Within AMSET (on r2SCAN's bands), Rb2PbO3 (Cmc21) is found to have a photodiode electron mobility μ<sub>n</sub> of 18.7 cm² V⁻¹ s⁻¹ and a μ<sub>p</sub> in the photodiode of 0.3 cm² V⁻¹ s⁻¹.

Within AMSET (on r2SCAN's bands), Bi<sub>3</sub>SbS<sub>6</sub> (#11) is found to have a photodiode electron mobility μ<sub>n</sub> of 36.8 cm² V⁻¹ s⁻¹ and a μ<sub>p</sub> in the photodiode of 6.2 cm² V⁻¹ s⁻¹.

Y2TeO6 (P321) (wavelength: 193, thickness: 1000, diameter: 30, bias: 2, gap: HSE06, bands: semilocal) was studied in AMSET (on r2SCAN's bands), where its photodiode electron mobility μ<sub>n</sub> equals 19.4 cm² V⁻¹ s⁻¹ and its μ<sub>p</sub> in the photodiode equals 2.2 cm² V⁻¹ s⁻¹.